DFT results

compound, space group, theory, "electronic mean free path ℓ (300 K, phonon scattering only) [nm]", resistivity due to electron-phonon scattering at 300 K [μΩ cm]
Fe3Co4, I4/mmm, "phonons alone in PBEsol, with the spins held in order, at 300 K", 63.2, 2.38